First-principles data

[Boltzmann transport with scattering in proportion to the density of states (r2SCAN's bands fitted to HSE06's, with spin-orbit coupling)] Bi3InSe6 [R3m], temperature: 900, bands: hse06: undoped Seebeck coefficient at 900 K (scattering rate proportional to the DOS) = -189 μV/K